[r²SCAN] B1 TlCl: conventional cell volume = 265.7 Å³, number of atoms in the cell = 8
[r²SCAN] orthorhombic PdPt₅AlIn (Immm): conventional cell volume (16 atoms) = 246.8 Å³